Calculated properties

CaBr2·6H2O in P321, no. 150, v(O) defect, 3f (0.8, 0, 0.5), growth limit minimizing the defect's ΔHf; r²SCAN+rVV10 with HSE06 band edges (remark: further charges may be stable); midgap formation energy: 1.76 eV
Zr2CrPt in P4/mmm, no. 123; DFT-r2SCAN; saturation magnetization: 0.11 T; DOS spin polarization at EF: -39 %
Ag2PbSiS2Se2 in C2, no. 5; DFT-HSE06; ΔHf: -0.47 eV/atom
Ga2O3 in Pbcn; GW (G0W0 from r²SCAN); calculated direct band gap: 5.01 eV; renormalisation factor Z at the valence-band maximum: 0.79; QP weight at the CBM: 0.84; calculated energy gap including spin-orbit interaction: 4.82 eV; calculated Eg^dir (with SOC): 5.01 eV [observed: Ga2O3 (C2/m): band gap = 4.9 eV (bulk); Ga2O3 (β, C2/m): smallest direct gap = 4.9 eV (ARPES)]
BaCa2RuO5 in Immm, no. 71; DFT-r2SCAN; Drude plasma frequency: 1.82 eV; root-mean-square Fermi velocity: 4.22 ×10⁵ m/s; resistivity–mean free path product (ρλ): 62.3 ×10⁻¹⁶ Ω m²; minimum unscreened plasma frequency: 0.11 eV; maximum Drude plasma frequency: 3.15 eV; resistivity–mean free path product along the best axis: 20.9 ×10⁻¹⁶ Ω m²
CuAlHfS4 in Imma, no. 74; DFT-r2SCAN; specific heat cv at 298 K: 0.393 kJ/(kg K)
Sr6YFe(BO3)6 in R-3; r²SCAN+U; number of electrons in occupied 2p states per O atom: 5.1; occupied O 2p band center relative to the valence band maximum: -2.50 eV
HgCdTe2 in R3m; r²SCAN+rVV10; average linear thermal expansivity at room temperature: 4.1 ppm/K; average linear thermal expansion coefficient between 300 and 1000 K: 4.4 ppm/K; mean linear CTE at room temperature (full QHA): 4.4 ppm/K; thermodynamic Gruneisen parameter (300 K): 0.45; thermal pressure coefficient at room temperature: 0.53 MPa/K; relative volume increase due to zero-point motion: 0.26 % of volume